diamond (carbon) (C), pressurized to 12 GPa; DFT-PBE; mean linear thermal expansion coefficient at 300 K: 0.932 10⁻⁶/K; mean Grüneisen parameter at 300 K: 0.732; heat capacity at constant pressure at 300 K: 6.086 J/(mol K); entropy at 298.15 K: 2.297 J/(mol K) [experiment: C (diamond, Fd-3m) at ambient pressure: linear thermal expansion coefficient = 1 10⁻⁶/K (below 500 C), Grüneisen parameter = 1.1 (derived from expansion, compressibility and heat capacity), heat capacity = 6.07 J/(mol K) (298 K), standard entropy = 0.568 cal/(mol K) (298 K)]
face-centered cubic lead (Pb), pressurized to 4 GPa; PET-OMAD-S (machine-learned potential); mean linear thermal expansion coefficient at 300 K: 22.86 10⁻⁶/K; mean Grüneisen parameter at 300 K: 2.792; heat capacity at constant pressure at 300 K: 26.20 J/(mol K); entropy at 298.15 K: 59.47 J/(mol K) [experiment: Pb (Fm-3m) at ambient pressure: linear thermal expansion coefficient = 29 10⁻⁶/K (at STP), Grüneisen parameter = 2.77 (293 K); Pb (cubic, Fm-3m) at ambient pressure: standard entropy = 64.81 J/(mol K) (298 K); Pb (fcc, Fm-3m) at ambient pressure: heat capacity = 26.7 J/(mol K) (293 K)]